Bi$_5$In$_2$O$_{12}$ [No. 12]; DFT (r2SCAN); net magnetic moment μ 0.05 Bohr magnetons per atom
Y$_5$Si$_2$Bi$_2$ [No. 64]; r²SCAN+rVV10; net magnetic moment μ 0.00 Bohr magnetons per atom
Cu$_2$HgGeTeS$_3$ [No. 8]; r²SCAN+rVV10; net magnetic moment μ 0.00 Bohr magnetons per atom
EuNb$_6$Cl$_{18}$ [No. 148]; r²SCAN+rVV10; net magnetic moment μ 0.02 Bohr magnetons per atom
Ag2RhF6 [P42/mnm]; DFT (r2SCAN); net magnetic moment μ 0.11 Bohr magnetons per atom
Cs2LiVI6 [C2/m]; r²SCAN+U+rVV10; net magnetic moment μ 0.00 Bohr magnetons per atom
K$_5$Cd$_3$F$_{12}$ [No. 189]; DFT (r2SCAN); net magnetic moment μ 0.05 Bohr magnetons per atom
Al3Pd2U [#191]; DFT (r2SCAN); net magnetic moment μ 0.00 Bohr magnetons per atom
NbAs [No. 109]; r²SCAN+rVV10; net magnetic moment μ 0.00 Bohr magnetons per atom
Sr2PdP [P21/m]; r²SCAN+rVV10; net magnetic moment μ 0.03 Bohr magnetons per atom
ZnCr3(SO4)6 [R3]; r²SCAN+U; net magnetic moment μ 0.24 Bohr magnetons per atom
Sr3Bi2O [Pbam]; DFT (r2SCAN); net magnetic moment μ 0.00 Bohr magnetons per atom
NbCoGe [No. 62]; DFT (r2SCAN); net magnetic moment μ 0.00 Bohr magnetons per atom
P2S5 [P31m]; r²SCAN+rVV10; net magnetic moment μ 0.00 Bohr magnetons per atom
FeGeOS [P212121], (010) surface, 7.2 Å film; HISS; net magnetic moment μ 0.75 Bohr magnetons per atom
CsPbCo$_2$Br$_8$ [No. 148]; r²SCAN+U+rVV10; net magnetic moment μ 0.44 Bohr magnetons per atom